Calculated properties

According to SevenNet-l3i5 (machine-learned potential), GeSi5N8 [I-4] has a unit cell volume (28 atoms) of 280.9 Å³. At the r2SCAN+rVV10 level, GeSbO<sub>3</sub>Br [R3m, No. 160] shows a unit cell volume (hexagonal axes, Z = 3) of 411.5 Å³. According to DFT (r2SCAN), AcSnO<sub>2</sub>Br [I4mm, No. 107] has a unit cell volume (Z = 2) of 221.7 Å³ and a volume per atom of 22.17 Å³. At the r2SCAN+rVV10 level, KRuP [P4/nmm, No. 129] shows a unit cell volume of 162.5 Å³ and a number of formula units Z of 2.